DFT results

Ba3PbO (P63/mmc)
functional: r2SCAN
cell volume (Z = 2): 335.6 Å³

tetragonal KPtIn$_3$ (P4/nmm, tetragonal)
functional: r2SCAN+rVV10
cell volume (10 atoms): 327.9 Å³
volume per atom: 32.79 Å³

CsInSe3 (Cc)
functional: PET-OMAD-S (machine-learned potential)
cell volume: 694.1 Å³
number of atoms in the cell: 20

orthorhombic ZrMoGe$_4$ (F222, orthorhombic)
functional: PBEsol
cell volume (24 atoms): 390.0 Å³

monoclinic PtTcF$_6$ (C2/m, monoclinic)
functional: r2SCAN
cell volume (Z = 2): 236.0 Å³

Li3InBi2 (I-42d)
functional: r2SCAN+rVV10
cell volume: 615.6 Å³
number of formula units Z: 4

hexagonal Zr$_5$AlPb$_3$ (P6$_3$/mcm, hexagonal)
functional: r2SCAN
cell volume (Z = 2): 400.9 Å³

orthorhombic MgZr$_2$O$_5$ (Cmcm, orthorhombic)
functional: SevenNet-l3i5 (machine-learned potential)
cell volume: 446.6 Å³
number of atoms in the cell: 32
volume per atom: 13.96 Å³

Cs2SnBr2I4 (I4/mmm)
functional: r2SCAN
cell volume (Z = 2): 778.8 Å³
volume per atom: 43.27 Å³

rhombohedral Tl$_2$CuRhCl$_6$ (R3, rhombohedral)
functional: r2SCAN+rVV10
cell volume (hexagonal axes, 30 atoms): 712.8 Å³

tetragonal Ba$_2$ZrPbO$_6$ (P4/mmm, tetragonal)
functional: SevenNet-l3i5 (machine-learned potential)
cell volume: 159.1 Å³
number of formula units Z: 1

monoclinic SrF$_4$ (C2/m, monoclinic)
functional: r2SCAN
cell volume: 137.4 Å³
number of atoms in the cell: 10
volume per atom: 13.74 Å³